First-principles data

Within r2SCAN+U, MgCu$_{2}$O$_{3}$ (Cmmm, #65) is found to have a unit cell volume (Z = 2) of 124.4 Å³ and a volume per atom of 10.37 Å³.

Within r²SCAN, MnP (Pnma, #62) (remark: doubtful) is found to have a unit cell volume (8 atoms) of 96.13 Å³.

NaAuBr$_{4}$·2H$_{2}$O (Pnma, #62) was studied in r2SCAN+rVV10, where its unit cell volume equals 864.0 Å³ and its number of formula units Z equals 4.

Within MACE-MPA-0 (machine-learned potential), MnCdTe$_{2}$ (Pmm2, #25) (remark: not the ground state) is found to have a unit cell volume (12 atoms) of 418.2 Å³.

orthorhombic GeS (Pnma, #62) was studied in r2SCANh, where its unit cell volume equals 177.4 Å³, its number of formula units Z equals 4 and its volume per atom equals 22.18 Å³.

CdPb$_{2}$S$_{3}$ (Immm, #71) was studied in PET-OMAD-S (machine-learned potential), where its unit cell volume (12 atoms) equals 283.8 Å³.

Within HSE, cubic perovskite CaFeO3 (Pm-3m) is found to have a unit cell volume (Z = 1) of 53.46 Å³.

Hf$_{2}$Sc$_{3}$N$_{4}$ (R$\bar{3}$m, #166) was studied in HSE, where its unit cell volume (hexagonal axes) equals 347.1 Å³ and its number of formula units Z equals 3.

Within r2SCAN+rVV10, OsSrSi (P4/nmm, #129) is found to have a unit cell volume of 138.8 Å³ and a number of formula units Z of 2.

Within HSE06+D3, NbO2I (Pnma) is found to have a unit cell volume of 296.5 Å³ and a number of formula units Z of 4.

Tl2GaCl3 (Immm) was studied in r2SCAN+rVV10, where its unit cell volume (Z = 2) equals 364.1 Å³.

Within PET-OMat-S (machine-learned potential), Y$_{3}$LaSb$_{2}$Se$_{2}$ (Pm, #6) is found to have a unit cell volume of 224.9 Å³ and a number of formula units Z of 1.

Ir (P63/mmc) was studied in PET-MAD-S 1.6 (machine-learned potential), where its unit cell volume equals 57.33 Å³ and its number of atoms in the cell equals 4.

Within rev-vdW-DF2, PdCs$_{2}$Br$_{4}$ (I4/mmm, #139) is found to have a unit cell volume (Z = 2) of 574.5 Å³.

GaSiSe (R$\bar{3}$m, #166) was studied in r2SCAN+D4, where its unit cell volume (hexagonal axes, 18 atoms) equals 418.0 Å³.

Al$_{2}$B$_{2}$N$_{3}$As (Pmm2, #25) was studied in rev-vdW-DF2, where its unit cell volume (8 atoms) equals 103.3 Å³.

CuNiCo (P3m1, #156) was studied in EAM (force field), where its unit cell volume equals 33.78 Å³ and its number of atoms in the cell equals 3.

(NO2)2Zr4(NO3)(PO4)2(OH)F10 (P1) was studied in r²SCAN, where its unit cell volume (36 atoms) equals 621.7 Å³.

Al$_{2}$CaO$_{4}$ (P2$_{1}$/m, #11) was studied in r2SCAN+rVV10, where its unit cell volume equals 143.6 Å³, its number of atoms in the cell equals 14 and its volume per atom equals 10.26 Å³.

Within optB88-vdW, In$_{2}$O (Pn$\bar{3}$m, #224) is found to have a unit cell volume (Z = 2) of 143.2 Å³.

wurtzite-derived MoZn$_{3}$N$_{4}$ was studied in r2SCAN+rVV10, where its unit cell volume equals 191.8 Å³ and its number of formula units Z equals 2.

Within r2SCAN+rVV10, Ge$_{2}$As$_{2}$Te$_{5}$ (P$\bar{3}$m1, #164) is found to have a unit cell volume (9 atoms) of 247.0 Å³.

LiPaO3 (P63/mmc) was studied in r²SCAN, where its unit cell volume equals 119.3 Å³, its number of formula units Z equals 2 and its volume per atom equals 11.93 Å³.

Within HISS, Pd5Ag2Te (I4mm) is found to have a unit cell volume of 265.6 Å³ and a number of formula units Z of 2.

Within PET-MAD-S 1.6 (machine-learned potential), ordered Cd$_{0.8}$Hg$_{0.2}$S (Imm2, #44) is found to have a unit cell volume (20 atoms) of 510.7 Å³.

NiFeMn$_{2}$ (I$\bar{4}$m2, #119) was studied in GGA-PBEsol (remark: doubtful), where its unit cell volume (8 atoms) equals 85.70 Å³ and its volume per atom equals 10.71 Å³.

Within r²SCAN, BiMnHf (P4/nmm, #129) is found to have a unit cell volume (Z = 2) of 126.7 Å³ and a volume per atom of 21.12 Å³.

Ni$_{9}$MnGe$_{2}$ (P4/mmm, #123) was studied in r²SCAN, where its unit cell volume equals 133.2 Å³ and its number of atoms in the cell equals 12.

InGaS2 (P-6m2) was studied in rev-vdW-DF2, where its unit cell volume (8 atoms) equals 194.3 Å³.

CdYCsSe$_{3}$ (Cmcm, #63) was studied in rVV10, where its unit cell volume equals 764.9 Å³ and its number of formula units Z equals 4.

Within SevenNet-l3i5 (machine-learned potential), Cu3Au-type Au$_{3}$Li is found to have a unit cell volume (Z = 1) of 67.65 Å³.

Within r2SCAN+D3, Ag7PbP3S12 (P21/c) is found to have a unit cell volume of 1949 Å³ and a number of atoms in the cell of 92.